Simulation summary

With DFT-PBEsol, we obtain for CaNb2S6 (C2/m) a unit cell volume of 425.9 Å³ and a number of formula units Z of 2. With MACE-MPA-0 (machine-learned potential), we obtain for RuWCrN3 (P3m1) a unit cell volume of 58.79 Å³ and a number of formula units Z of 1. Calculations on Cs3Au3Tl (C2/m) with DFT-r2SCAN yield a unit cell volume of 1050 Å³ and a number of atoms in the cell of 28. Calculations on HfTi2N2 (C2/m) with DFT-r2SCAN yield a unit cell volume of 123.0 Å³ and a number of formula units Z of 2. With DFT-r2SCAN, we obtain for Sc8Te (P-62m) a unit cell volume (Z = 1) of 220.1 Å³. With DFT-PBEsol, we obtain for Sc3O4 (Pm-3m) a unit cell volume of 78.96 Å³ and a number of atoms in the cell of 7. Calculations on tetragonal SrTiO3 (I4/mcm) with MACE-MPA-0 (machine-learned potential) yield a unit cell volume of 245.0 Å³, a number of formula units Z of 4 and a volume per atom of 12.25 Å³. Calculations on SbVC2 (R3m) with PBE+D3(BJ) yield a unit cell volume (hexagonal axes) of 191.6 Å³, a number of atoms in the cell of 12 and a volume per atom of 15.97 Å³.